DySe2 (dysprosium diselenide) (space group P4/nmm), holes; r²SCAN + SOC (remark: The undoped crystal's own electrons and holes change the coefficient by 10 μV/K or more up to 10²⁰ per cm³ at 300 K, up to 10²¹ at 600 K and up to 10²¹ at 900 K, and the second set's often at heavier doping and lower temperature too. Those values hang on the overlap, and on giving electrons and holes the same relaxation time. r2SCAN can close a real gap); thermoelectric power (TEP) at 600 K with doping of 1e+18 per cubic centimetre 1 μV K⁻¹; thermoelectric power (TEP) at 600 K with doping of 1e+19 per cubic centimetre 1 μV K⁻¹; thermoelectric power (TEP) at 600 K with doping of 1e+20 per cubic centimetre 1 μV K⁻¹; thermoelectric power (TEP) at 600 K with doping of 1e+21 per cubic centimetre 0 μV K⁻¹
BeHgS2 (space group Cm); DFT-r2SCAN; CBM effective mass 0.22 m_0